Computed values

## AgGa₃ in P4/mmm
TM results
unit cell volume (4 atoms): 67.70 Å³

## Mg₂GaAl₃O₈ in R3m
GGA-PBEsol results
unit cell volume (hexagonal axes): 404.4 Å³
number of formula units Z: 3

## BaZnCuSi in R3m
MS-B86bl results
unit cell volume (hexagonal axes, 12 atoms): 270.0 Å³
volume per atom: 22.50 Å³

## In₃N₂As in I-4m2
r²SCAN results
unit cell volume: 230.5 Å³
number of formula units Z: 2

## CoPdNi5 in R3m
EAM (force field) results
unit cell volume (hexagonal axes): 244.3 Å³
number of formula units Z: 3
volume per atom: 11.63 Å³

## Pb₄OF₆ in P4₂/nmc
r²SCAN results
unit cell volume: 418.0 Å³
number of atoms in the cell: 22

## caesium iodate in R3m
vdW-DF2 results
unit cell volume (hexagonal axes): 330.0 Å³
number of formula units Z: 3
volume per atom: 22.00 Å³

## Ag₂MgSnSe₄ in I-42m
r²SCAN results
unit cell volume (16 atoms): 438.7 Å³

## CrVO4-type InPO4 in Cmcm
r²SCAN+U results
unit cell volume: 291.8 Å³
number of formula units Z: 4
volume per atom: 12.16 Å³

## Sr₂CoRhIn₄ in Amm2
r²SCAN results
unit cell volume (Z = 2): 389.9 Å³

## Pb₄MgS₃Se₂ in I4mm
HSE results
unit cell volume: 525.8 Å³
number of formula units Z: 2

## magnesium bismuthate in P4₂/mnm
r²SCAN results
unit cell volume: 229.0 Å³
number of atoms in the cell: 18

## WSi in P4/nmm
LAK results
unit cell volume (Z = 2): 57.04 Å³
volume per atom: 14.26 Å³

## Ti₈PdAg₃ in P4/mmm
r²SCAN results
unit cell volume: 201.8 Å³
number of formula units Z: 1

## TaTiC2 in R-3m
LDA results
unit cell volume (hexagonal axes): 123.4 Å³
number of formula units Z: 3

## BiInO3 in Cm
r²SCANh+SOC results
unit cell volume (Z = 2): 160.6 Å³
volume per atom: 16.06 Å³